According to hybrid DFT (HSE06), Agᵢ in fischesserite Ag₃AuSe₂ has a transition level above valence band (+1/0) of 0.89 eV and a transition level below conduction band (+1/0) of 0.00 eV.